Calculated properties

Q: What does HSE06 + SOC give for K₅AuP₂ (P6₃/mmc)?
A: The undoped Seebeck coefficient with scattering by density of states (900 K) is -633 μV/K.

Q: What does r²SCAN give for Mg4NiSb (Immm)?
A: The electrons per atom (filled shells, Ni 3d) is 9.1, the band centre from the Fermi level (filled shells, Ni 3d) is -2.06 eV, the electrons per atom (filled shells, Sb 5s) is 1.9, the band centre from the Fermi level (filled shells, Sb 5s) is -9.99 eV, the electrons per atom (filled shells, Sb 5p) is 4.7 and the band centre from the Fermi level (filled shells, Sb 5p) is -3.45 eV.

Q: What does r2SCAN with HSE06 band edges give for an Al-for-Mg substitution (Al_Mg) in spinel Mg₂SiO₄ (remark: further charges may be stable)?
A: The transition level below conduction band (+1/0) is 0.50 eV.

Task: estimate the GGA-PBEsol result for NaAgYInI₆ (R3) (+2% (0001) biaxial strain).
Answer: energy relative to the unstrained cell 1.882 meV/atom and mean in-plane stress, positive in tension 0.407 GPa

Q: What does r2SCAN+rVV10 give for LaIn₂Sb (P4/mmm)?
A: The resistivity times mean free path along worst axis is 12.5 ×10⁻¹⁶ Ω m².

Q: What does r2SCANh give for Sr₂₃AgW₇TcO₄₈ (P1̄)?
A: The volume is 14.6 Å³ per atom.

Q: What does r²SCAN give for Sr2Ga2S5 (Pbca) (at 600 K)?
A: The lattice thermal conductivity within one 100 nm grain (a) is 0.77 W/(m K), the lattice thermal conductivity within one 100 nm grain (b) is 0.67 W/(m K) and the lattice thermal conductivity within one 100 nm grain (c) is 0.85 W/(m K).

Task: estimate the HSE06 + SOC result for electrons in wurtzite BeSe.
Answer: highest power factor over relaxation time (300 K) 46 ×10¹⁰ W/(m K² s), highest power factor over relaxation time (600 K) 130 ×10¹⁰ W/(m K² s) and highest power factor over relaxation time (900 K) 200 ×10¹⁰ W/(m K² s)